Computed values

Formula; Symmetry; Method; Arrhenius activation energy of silver diffusivity in the pristine bulk crystal from MD simulations using a DFT-corrected machine-learning potential [eV]; Logarithm of the silver tracer diffusion coefficient D* (or its upper limit) in the pristine crystal at 600 K [log₁₀ of cm²/s]
Ag14Sb12O37; Imm2, No. 44; PET-OMat corrected by r2SCAN, by classical dynamics; 0.15; -5.68